Within DFT (r2SCAN), molybdenum diphosphide (MoP2) in C2/m, no. 12 is found to have an elastic constant C44 of 129 GPa, an elastic constant C55 of 129 GPa, an elastic constant C66 of 116 GPa, an elastic constant C15 of -11.8 GPa, an elastic constant C25 of -6.6 GPa and an elastic constant C35 of 7.8 GPa.

In the lab, FeCO3 (R-3c) shows a formation enthalpy of -740.57 kJ/mol (siderite, 298 K). siderite (iron carbonate) in R-3c, no. 167 was studied in B3LYP, where its ΔHf equals -1.6 eV/atom.

Within hybrid DFT (HSE06), a Te interstitial in hexagonal zinc telluride in P63mc, no. 186 is found to have a (0/+) CTL above the VBM of 0.34 eV, a (0/+) CTL below the CBM of 2.01 eV, a (2-/0) CTL above the VBM of 2.19 eV and a (2-/0) CTL below the CBM of 0.15 eV.

gadolinium titanium tantalate (GdTiTaO6) in P312, no. 149 was studied in r²SCAN+U (remark: without LO-TO splitting), where its highest Γ-point phonon frequency equals 760 cm-1.

RhTl3F7 in P1, no. 1 was studied in r²SCAN+rVV10, where its electron effective mass m* equals 6.90 m_0.

Within DFT (r2SCAN), ordered YSi1.5Ge1.5 in C2/m, no. 12 (superlattice, 2/2 stacking) is found to have a mean interatomic distance between germanium and its 2 nearest neighbouring atoms of 2.555 Å and a mean interatomic distance between silicon and its 2 nearest neighbouring atoms of 2.467 Å.

A Zr-for-Y substitution in monoclinic yttrium oxide (4i site, fractional coordinates 0.47, 0, 0.19, growth regime where this defect forms most readily) was studied in r²SCAN with HSE06 band edges (remark: further charges may be stable), where its formation energy (charge +1, Fermi level at VBM) equals -4.10 eV, its formation energy (charge 0, Fermi level at VBM) equals 0.52 eV and its formation energy (charge -1, Fermi level at VBM) equals 6.28 eV.

Within DFT (r2SCAN), Remeika phase Sn13Rh4La3 is found to have a shortest Rh–Sn bond length of 2.68 Å, a shortest Sn–Sn distance of 3.01 Å and a shortest La–Sn bond length of 3.44 Å.